First-principles data

At the PET-MAD corrected by r²SCAN, by thermodynamic integration level, ScHf2N3 (P-3m1) shows a heat of fusion by a potential corrected by DFT of 382.8 kJ/mol, a change of volume on melting by a potential corrected by DFT of 27.8 % and a melting point of 3381 K.